Simulation summary

With HSE06 + SOC, we obtain for free carriers (electrons) in Rb2LiAlBi2 (space group Ibam) a Seebeck coefficient at 600 K and a carrier concentration of 1e+18 cm⁻³ of -350 μV/K, a Seebeck coefficient at 600 K and a carrier concentration of 1e+19 cm⁻³ of -209 μV/K, a Seebeck coefficient at 600 K and a carrier concentration of 1e+20 cm⁻³ of -181 μV/K and a Seebeck coefficient at 600 K and a carrier concentration of 1e+21 cm⁻³ of -114 μV/K.
Calculations on free carriers (electrons) in Ba2CaGa2As4 (space group C2/m) with HSE06 + SOC yield a Seebeck coefficient at 600 K and a carrier concentration of 1e+18 cm⁻³ of -428 μV/K, a Seebeck coefficient at 600 K and a carrier concentration of 1e+19 cm⁻³ of -348 μV/K, a Seebeck coefficient at 600 K and a carrier concentration of 1e+20 cm⁻³ of -175 μV/K and a Seebeck coefficient at 600 K and a carrier concentration of 1e+21 cm⁻³ of -23 μV/K.
Calculations on free carriers (electrons) in ErS2 (space group P4/nmm) with r²SCAN + SOC (remark: The undoped crystal's own electrons and holes change the coefficient by 10 μV/K or more up to 10²¹ per cm³ at 300 K, up to 10²¹ at 600 K and up to 10²¹ at 900 K, and the second set's often at heavier doping and lower temperature too. Those values, of which some even have their sign reversed, hang on the overlap, and on giving electrons and holes the same relaxation time. r2SCAN can close a real gap) yield a Seebeck coefficient at 600 K and a carrier concentration of 1e+18 cm⁻³ of 1 μV/K, a Seebeck coefficient at 600 K and a carrier concentration of 1e+19 cm⁻³ of 1 μV/K, a Seebeck coefficient at 600 K and a carrier concentration of 1e+20 cm⁻³ of 1 μV/K and a Seebeck coefficient at 600 K and a carrier concentration of 1e+21 cm⁻³ of 1 μV/K.
With r²SCAN + SOC, we obtain for p-type conduction in Cu2ZrSeS2 (space group C2/m) (remark: The undoped crystal's own electrons and holes change the coefficient by 10 μV/K or more up to 10¹⁸ per cm³ at 600 K and up to 10¹⁹ at 900 K, and the second set's often at heavier doping and lower temperature too. Those values hang on the gap, and on giving electrons and holes the same relaxation time. r2SCAN usually makes a gap too narrow. HSE06 gives these bands a gap of 1.23 eV) a Seebeck coefficient at 600 K and a carrier concentration of 1e+18 cm⁻³ of 575 μV/K, a Seebeck coefficient at 600 K and a carrier concentration of 1e+19 cm⁻³ of 401 μV/K, a Seebeck coefficient at 600 K and a carrier concentration of 1e+20 cm⁻³ of 225 μV/K and a Seebeck coefficient at 600 K and a carrier concentration of 1e+21 cm⁻³ of 112 μV/K.
Calculations on free carriers (electrons) in MgBeSi2As4 (space group I-4) with r²SCAN + SOC yield a Seebeck coefficient at 600 K and a carrier concentration of 1e+18 cm⁻³ of -553 μV/K, a Seebeck coefficient at 600 K and a carrier concentration of 1e+19 cm⁻³ of -360 μV/K, a Seebeck coefficient at 600 K and a carrier concentration of 1e+20 cm⁻³ of -200 μV/K and a Seebeck coefficient at 600 K and a carrier concentration of 1e+21 cm⁻³ of -87 μV/K.
With r²SCAN + SOC, we obtain for free carriers (electrons) in HgCd2S3 (space group Cmc21) a Seebeck coefficient at 600 K and a carrier concentration of 1e+18 cm⁻³ of -320 μV/K, a Seebeck coefficient at 600 K and a carrier concentration of 1e+19 cm⁻³ of -145 μV/K and a Seebeck coefficient at 600 K and a carrier concentration of 1e+20 cm⁻³ of -47 μV/K.
Calculations on p-type conduction in antiperovskite Sc3AlC with HSE06 + SOC yield a Seebeck coefficient at 600 K and a carrier concentration of 1e+18 cm⁻³ of -34 μV/K, a Seebeck coefficient at 600 K and a carrier concentration of 1e+19 cm⁻³ of -33 μV/K, a Seebeck coefficient at 600 K and a carrier concentration of 1e+20 cm⁻³ of -21 μV/K and a Seebeck coefficient at 600 K and a carrier concentration of 1e+21 cm⁻³ of 63 μV/K.
Calculations on free carriers (electrons) in SnSiO3 (space group R-3) with r²SCAN + SOC yield a Seebeck coefficient at 600 K and a carrier concentration of 1e+18 cm⁻³ of -693 μV/K, a Seebeck coefficient at 600 K and a carrier concentration of 1e+19 cm⁻³ of -494 μV/K, a Seebeck coefficient at 600 K and a carrier concentration of 1e+20 cm⁻³ of -296 μV/K and a Seebeck coefficient at 600 K and a carrier concentration of 1e+21 cm⁻³ of -105 μV/K.